Computed values

- HgTe3Zn2 [C2221]: PET-OMat-S (machine-learned potential) unit cell volume (Z = 4) 762.9 Å³, volume per atom 31.79 Å³
- antifluorite Mg2Sn [Fm-3m]: PBEsol unit cell volume (12 atoms) 306.4 Å³